Computed values

beta′-AgMg
functional: optB88-vdW
elastic Debye temperature: 274.4 K